{"formula": "tetragonal Ti₂FeIn", "sg": "P4/mmm", "xc": "r²SCAN", "formation energy from the elements [eV/atom]": -0.2}
{"formula": "NbCoGe", "sg": "P63mc", "xc": "r²SCAN", "formation energy from the elements [eV/atom]": -0.4}
{"formula": "triclinic C₆H₆KNaO₇", "sg": "P1̄", "xc": "r2SCAN+rVV10", "formation energy from the elements [eV/atom]": -1.0}
{"formula": "BePbSn2Te4", "sg": "P2/m", "xc": "HSE", "formation energy from the elements [eV/atom]": -0.1}
{"formula": "Ga₁.₂₅Rh₀.₇₅Se₃", "sg": "Cc", "case": "configurationally random alloy", "xc": "r²SCAN", "remark": "The cell didn't keep the structure that is given, since its atoms moved up to 0.9 Å from their sites, so its values are those of a distorted form", "formation energy from the elements [eV/atom]": -0.4}
{"formula": "orthorhombic Cu₃VS₂Te₂", "sg": "Cmm2", "xc": "GGA-PBEsol", "formation energy from the elements [eV/atom]": -0.4}
{"formula": "orthorhombic Nd₄Zn₁₂PbSnGe₄", "sg": "Pmm2", "xc": "r²SCAN", "formation energy from the elements [eV/atom]": -0.4}
{"formula": "cubic YbCd₆", "sg": "I23", "xc": "RPBE", "formation energy from the elements [eV/atom]": -0.2}
{"formula": "hexagonal ScGaAl", "sg": "P6̄m2", "xc": "LDA", "formation energy from the elements [eV/atom]": -0.6}
{"formula": "tetragonal Ag₆CdAl", "sg": "P4/mmm", "xc": "PET-OMat-S (machine-learned potential)", "formation energy from the elements [eV/atom]": -0.1}
{"formula": "orthorhombic KLiTlTaSe₄", "sg": "I222", "xc": "PET-OMAD-S+D3(BJ) (machine-learned potential)", "formation energy from the elements [eV/atom]": -0.8}
{"formula": "monoclinic AgCu₂Ga₅", "sg": "Cm", "xc": "SOGGA", "remark": "doubtful: it includes the strain energy of another functional's geometry", "formation energy from the elements [eV/atom]": 0.0}